Calculated properties

Crystal; Space group; Method; Cr NQCC (absolute value) [MHz]; Highest NQR transition frequency for Cr [MHz]
V2W3Cr2; R-3m; DFT-r2SCAN; 2.06; 1.03